Computed values

At the HSE level, Ta2O5 in Pmmn, orthorhombic shows a volume of the unit cell (14 atoms) of 192.8 Å³ and a volume per atom of 13.77 Å³. According to r²SCAN, Cu4Cd3PbBi4 in P-43m, cubic has a volume of the unit cell of 281.0 Å³ and a number of atoms in the cell of 12. According to MACE-MPA-0 (machine-learned potential), Sr4N2O in I4/mmm, tetragonal has a volume of the unit cell (Z = 2) of 305.5 Å³ and a volume per atom of 21.82 Å³. According to vdW-DF, WMoTe4 in Cmm2, orthorhombic has a volume of the unit cell of 352.4 Å³, a number of atoms in the cell of 12 and a volume per atom of 29.36 Å³. According to r²SCAN+U+rVV10, CuSiO3 in P-62m, hexagonal has a volume of the unit cell (15 atoms) of 190.3 Å³ and a volume per atom of 12.69 Å³. According to WC, LiPtIn2 in Fm-3m has a volume of the unit cell of 278.1 Å³ and a number of atoms in the cell of 16. According to MACE-MPA-0+D3(BJ) (machine-learned potential), Sr3SnHf2O9 in Cmmm, orthorhombic has a volume of the unit cell (Z = 2) of 414.4 Å³. At the r²SCAN level, RhCu in P-6m2, hexagonal shows a volume of the unit cell of 25.88 Å³ and a number of atoms in the cell of 2. According to r²SCAN, Li2SiSe3 in Cc, monoclinic has a volume of the unit cell of 550.1 Å³ and a number of formula units Z of 4. According to r²SCAN, Mg8La in I4/mmm, tetragonal has a volume of the unit cell of 447.4 Å³ and a number of atoms in the cell of 18. According to r²SCAN, AcHO in R-3m has a volume of the unit cell (hexagonal axes, 18 atoms) of 319.0 Å³ and a volume per atom of 17.72 Å³. According to r²SCAN+rVV10, K2NaErCl6 in P21/c, monoclinic has a volume of the unit cell (20 atoms) of 541.8 Å³ and a volume per atom of 27.09 Å³. At the GGA-PBEsol level, Ta2Co2AlAs in Pmn21, orthorhombic shows a volume of the unit cell (12 atoms) of 182.3 Å³. According to BEEF-vdW, TiTa2VC3 in R3m, rhombohedral has a volume of the unit cell (hexagonal axes, Z = 3) of 244.8 Å³. At the SevenNet-l3i5+D3(BJ) (machine-learned potential) level, SiGe3O8 in Cc, monoclinic shows a volume of the unit cell of 619.6 Å³ and a number of formula units Z of 4. According to PET-MAD-S 1.6 (machine-learned potential), LaTa2Si2C in P4/mmm has a volume of the unit cell of 104.3 Å³ and a number of formula units Z of 1. According to MACE-MPA-0 (machine-learned potential), LaRuRh2B in P4/mmm has a volume of the unit cell (5 atoms) of 78.19 Å³. At the r²SCAN level, Rb4NaTlO4 in P21212, orthorhombic shows a volume of the unit cell (Z = 2) of 431.6 Å³ and a volume per atom of 21.58 Å³. At the GFN1-xTB (tight binding) level, RuCo3Si8 in Cmmm, orthorhombic shows a volume of the unit cell (24 atoms) of 344.9 Å³. At the GGA-PBE level, InO(OH) in Pmn21, orthorhombic shows a volume of the unit cell of 83.36 Å³ and a number of formula units Z of 2. At the GGA-PBEsol level, CsPb3 in P63/mmc shows a volume of the unit cell of 313.4 Å³ and a number of atoms in the cell of 8. At the GGA-PBEsol level, VSe in P63/mmc, hexagonal (remark: not the ground state) shows a volume of the unit cell of 66.98 Å³ and a number of formula units Z of 2. At the r²SCAN level, hcp Sr shows a volume of the unit cell of 114.1 Å³ and a number of atoms in the cell of 2. At the r²SCAN+D4 level, Si3Te4 in R-3m, rhombohedral shows a volume of the unit cell (hexagonal axes) of 537.6 Å³ and a number of formula units Z of 3.